Task: estimate the r2SCAN+D3(BJ) result for 2H-VS2 (P63/mmc).
Answer: conventional cell volume (6 atoms) 104.8 Å³

Q: What does r²SCAN give for Sn$_3$AlBa (C2/m, no. 12)?
A: The cell volume V is 1248 Å³ and the number of atoms in the cell is 40.

Q: What does r2SCAN+rVV10 give for AlGaMgSe$_4$ (I$\bar{4}$, no. 82)?
A: The unit cell volume is 351.1 Å³, the number of atoms in the cell is 14 and the volume per atom is 25.08 Å³.

Q: What does revPBE give for NbTiGe$_4$ (F222, no. 22)?
A: The cell volume is 405.3 Å³ and the number of formula units Z is 4.

Q: What does r²SCAN give for HfFeAs (P-62m) (remark: not the ground state; doubtful)?
A: The cell volume is 137.0 Å³, the number of formula units Z is 3 and the volume per atom is 15.23 Å³.

Task: estimate the r²SCAN result for AuAg$_2$F$_6$ (C2/c, no. 15).
Answer: cell volume V 568.8 Å³ and number of formula units Z 4

Task: estimate the r²SCAN result for Co$_2$Fe$_5$ (R$\bar{3}$m, no. 166).
Answer: unit cell volume (hexagonal axes, Z = 3) 241.5 Å³

Task: estimate the SevenNet-l3i5 (machine-learned potential) result for beta-MnB.
Answer: cell volume 68.37 Å³, number of formula units Z 4 and volume per atom 8.546 Å³

Task: estimate the GGA-PBEsol result for SnZn$_4$SiO$_8$ (I$\bar{4}$, no. 82).
Answer: unit-cell volume 344.6 Å³ and number of formula units Z 2

Q: What does r²SCAN give for Au$_2$ScYGe$_2$ (P3m1, no. 156)?
A: The unit cell volume (Z = 1) is 118.6 Å³ and the volume per atom is 19.77 Å³.

Q: What does GGA-PBEsol give for CaB$_2$ZrO$_6$ (R$\bar{3}$c, no. 167)?
A: The conventional cell volume (hexagonal axes, Z = 6) is 681.0 Å³.

Q: What does r2SCAN+rVV10 give for BaTlOBr (P2$_1$/m, no. 11)?
A: The conventional cell volume (8 atoms) is 218.7 Å³.

Q: What does HSE give for VAu$_3$Se$_4$ (P$\bar{4}$3m, no. 215)?
A: The unit cell volume is 222.2 Å³ and the number of formula units Z is 1.

Q: What does SG4 give for PbSi$_7$C$_2$Ge$_6$ (Imm2, no. 44)?
A: The unit-cell volume is 580.2 Å³ and the number of formula units Z is 2.

Q: What does r²SCAN give for FeMnB (Cmcm, no. 63)?
A: The cell volume V (Z = 4) is 113.9 Å³.

Task: estimate the PET-MAD-S 1.6 (machine-learned potential) result for ZnCuCdTe$_3$ (Imm2, no. 44).
Answer: conventional cell volume 351.6 Å³, number of atoms in the cell 12 and volume per atom 29.30 Å³